Simulation summary

Compound & Symmetry & Case & Functional & Remark & Result \\
\hline
SrZnWO5 & C2/c & - & HSE & - & lowest optical phonon at the zone centre (negative if imaginary) -161.6 cm⁻¹ \\
Cu1 In4 Ni1 & P4/mmm & at 6 GPa & PET-MAD-S 1.6 (machine-learned potential) & - & lowest optical phonon at the zone centre (negative if imaginary) 82.60 cm⁻¹ \\
Sr2IrZn & Amm2 & - & GGA-PBEsol & - & lowest optical phonon at the zone centre (negative if imaginary) 74.87 cm⁻¹; electron-phonon coupling constant λ 0.216; electrons' mean free path at 300 K 10.18 nm \\
Al2 Ga2 P3 Sb1 & P3m1 & - & GFN1-xTB (tight binding) & - & lowest optical phonon at the zone centre (negative if imaginary) 25.86 cm⁻¹ \\
Ge1 Si6 Sn3 & R3m & +3.38% shear strain between [0001] and [11-20] & r²SCAN & - & lowest optical phonon at the zone centre (negative if imaginary) 42.34 cm⁻¹ \\
Al4 In3 P7 & R3m & +2.4% uniaxial strain along [1-100] & GGA-PBEsol & - & lowest optical phonon at the zone centre (negative if imaginary) 36.34 cm⁻¹; mean electronic relative permittivity 9.381; long-wavelength refractive index (mean over directions) 3.063 \\
Co1 Ge1 Re1 & P6$_{3}$/mmc & - & HISS & doubtful: the result may have an error that comes from the set-up or the analysis & lowest optical phonon at the zone centre (negative if imaginary) -272.4 cm⁻¹ \\
Ba1 La2 O4 & Fd$\bar{3}$m & - & GGA-PBEsol & - & lowest optical phonon at the zone centre (negative if imaginary) 68.38 cm⁻¹; mean electronic relative permittivity 4.039; mean lattice thermal conductivity at 300 K 7.391 W/(m K); mean lattice thermal conductivity at 300 K with a single isotope of each element 7.402 W/(m K); long-wavelength refractive index (mean over directions) 2.010; birefringence (extraordinary less ordinary index) 0.000 \\
B20 PdAl & - & +1% biaxial strain in the (001) plane & GGA-PBEsol & - & lowest optical phonon at the zone centre (negative if imaginary) 124.8 cm⁻¹ \\
H1 K1 S1 & P2$_{1}$/m & - & AM05 & - & lowest optical phonon at the zone centre (negative if imaginary) 51.84 cm⁻¹ \\
SnGe & Imm2 & +3.38% shear strain between [010] and [100] & PET-MAD-S 1.6+D3(BJ) (machine-learned potential) & - & lowest optical phonon at the zone centre (negative if imaginary) 43.87 cm⁻¹ \\
Mn1 Ti3 & Immm & at 3 GPa & HSE & - & lowest optical phonon at the zone centre (negative if imaginary) 89.98 cm⁻¹ \\
YGeTe3 & P-31m & - & r2SCAN+D3(BJ) & - & lowest optical phonon at the zone centre (negative if imaginary) 36.83 cm⁻¹ \\
Al2 Ga2 N3 P1 & Cmm2 & - & HSE & - & lowest optical phonon at the zone centre (negative if imaginary) 156.0 cm⁻¹ \\
Nb7 Ta2 & C2/m & +2% biaxial strain in the (100) plane, other dimensions held & PET-MAD-S 1.6 (machine-learned potential) & - & lowest optical phonon at the zone centre (negative if imaginary) 72.49 cm⁻¹ \\
D03 Fe$_{3}$Ga & - & - & HSE & doubtful & lowest optical phonon at the zone centre (negative if imaginary) 192.4 cm⁻¹ \\